Calculated properties

Q: What does rev-vdW-DF2 give for 6R-tantalum disulfide?
A: The cell volume V (hexagonal axes, Z = 6) is 342.2 Å³.

Task: estimate the PBEsol result for cubic VRhCd2 (Fm-3m, #225) (remark: doubtful).
Answer: cell volume (Z = 4) 255.7 Å³

Task: estimate the PBEsol result for PbMg5S3Se3 (Cm).
Answer: volume of the conventional unit cell 620.0 Å³, number of formula units Z 2 and volume per atom 25.83 Å³

Q: What does r²SCAN+U give for MnCO3 (P2/c)?
A: The volume of the conventional unit cell (Z = 2) is 107.2 Å³ and the volume per atom is 10.72 Å³.